ZrIrSi (P-62m)
functional: r2SCAN
bulk elastic modulus: 222 GPa

BaNi2Al (Cmme), no spin
functional: r2SCAN
theoretical bandgap energy: 0.0 eV

Ag2Cd2GaAsTe6 (001) (Cm, #8)
functional: r2SCAN
remark: may be polar
surface energy σ: 0.3 J/m2

MoCrSb4 (Cm, #8), (001) plane strained biaxially by -1.2%
functional: r2SCAN
average DOS within approximately ±0.4 eV of the Fermi level: 0.386 states/eV per atom
largest local magnetic moment (spin contribution): 3.016 μ_B
energy relative to the unstrained structure: 3.328 meV/atom
half-trace of the in-plane stress tensor (compression negative): -2.104 GPa

La7Ge3 (P63mc)
functional: r2SCAN
average volume per atom: 32 A^3/atom

YCo4Sn4Ge2 (I-42m, #121)
functional: r2SCAN
log-log slope of magnetic moment versus volume: 3.24
B: 120 GPa

Ba2Rh2Pb (11-1) (C2/c, #15)
functional: r2SCAN
WF: 2.5 eV

Li2Fe3SnO8 (Cc, #9)
functional: r2SCAN+U
mean phonon frequency: 375 cm^-1
Debye temperature Θ_D based on the mean phonon frequency ⟨ω⟩: 720 K
max. phononic bandgap width: 28 cm^-1
zero-point energy (ZPE): 69.8 meV/atom
isochoric specific heat capacity (298 K): 0.614 J/g·K